First-principles data

CaNiGe (P4/nmm); r²SCAN; atomic volume: 19.0 Å^3/atom
HfPSe (P4/nmm); r2SCAN+rVV10; atomic volume: 19.3 Å^3/atom